α-Bi2O3 in P21/c, Bi vacancy, site 4e at 0.02 0.18 0.36 / r2SCAN with HSE06 band edges (remark: further charges may be stable) / number of unpaired electrons (q = +2): 1 / number of unpaired electrons (q = -1): 0.00 / number of unpaired electrons (q = -3): 0.00
moganite (SiO2) in C2/c, interstitial Li / r2SCAN with HSE06 band edges (remark: further charges may be stable) / number of unpaired electrons (q = +1): 0.00 / number of unpaired electrons (q = 0): 1
monoclinic Cd2P6O17 in P2_1/c, S_{O}, 4e (0.45, 0.64, 0.58) / r2SCAN with HSE06 band edges (remark: By its imaginary polar vibration the perfect crystal would distort at 0 K, and these numbers are for the undistorted form) / number of unpaired electrons (q = +2): 0.00 / number of unpaired electrons (q = +1): 1 / number of unpaired electrons (q = 0): 0.00
rhombohedral AcScF6 in R-3, F_{i} / r2SCAN with HSE06 band edges / number of unpaired electrons (q = +1): 0.00 / number of unpaired electrons (q = 0): 1 / number of unpaired electrons (q = -1): 0.00
tetragonal ThNI in P4/nmm, v_{I} / r2SCAN+rVV10 with HSE06 band edges (remark: further charges may be stable) / number of unpaired electrons (q = +1): 0.00 / number of unpaired electrons (q = 0): 1 / number of unpaired electrons (q = -1): 0.00
brownmillerite-type Sr2In2O5, Sr_{i} / r2SCAN with HSE06 band edges (remark: further charges may be stable) / number of unpaired electrons (q = +2): 0.00 / number of unpaired electrons (q = +1): 1
o'-P2O5 in Pnma, Li_{i} / r2SCAN+rVV10 with HSE06 band edges / number of unpaired electrons (q = +1): 0.00 / number of unpaired electrons (q = 0): 1
La3ZnAlS7 in P63, Al on Zn's site / r2SCAN with HSE06 band edges / number of unpaired electrons (q = +1): 0.00 / number of unpaired electrons (q = 0): 1 / number of unpaired electrons (q = -1): 0.00